Computed values

## tetragonal europium osmium boride (EuOs4B4) (space group P42/n)
r²SCAN results
Eu-site Vzz: 12.9 ×10²¹ V/m²
Eu quadrupolar asymmetry parameter ηQ: 0.00
Eu quadrupolar coupling constant CQ (absolute value): 282 MHz
highest zero-field quadrupole resonance frequency of the Eu nuclei: 84.6 MHz
B-site Vzz: 1.49 ×10²¹ V/m²

## trigonal magnesium indium sulfide (MgIn4S7) (space group P-3m1)
r²SCAN+rVV10 results
theoretical energy band gap: 1.21 eV

## monoclinic rubidium sodium molybdenum sulfide (RbNaMoS4) (space group P21/m)
r²SCAN+rVV10 results
electron effective mass me* along the b direction: 0.60 m₀
effective electron mass at 19° to the a direction: 1.4 m₀
electron m* at 19° relative to the a–b plane normal: 2.6 m₀

## VAlO3 (space group P21/m), (100) surface, 14.7 Å film
GGA-PBEsol results
remark: not the ground state
work function φ: 4.59 eV

## tetragonal Rh3Sn intermetallic (space group I4/mmm)
r²SCAN results
length of lattice vector a: 3.994 angstrom
lattice parameter c: 7.604 angstrom
calculated density: 11.70 g cm⁻³
average nearest-neighbor distance: 2.757 angstrom
closest atom–atom distance: 2.757 angstrom

## scheelite-type sodium perrhenate
r²SCANh results
formation energy from the elements: -1.94 eV atom⁻¹
experimental value: formation enthalpy -1057.1 kJ/mol (298 K)

## Ra3Cr2S6 (space group R-3c)
r²SCAN results
calculated density: 5.84 g cm⁻³
energy relative to the most stable decomposition products: 21 meV atom⁻¹
energy of cohesion: 4.36 eV atom⁻¹

## SrPd2Si (space group Pmmn)
r²SCAN results
elastic shear modulus: 20.0 GPa
Young's modulus (Y): 54.8 GPa
transverse contraction ratio: 0.37
calculated density: 6.42 g cm⁻³
inverse volume compressibility: 68.9 GPa
universal elastic anisotropy index: 3.3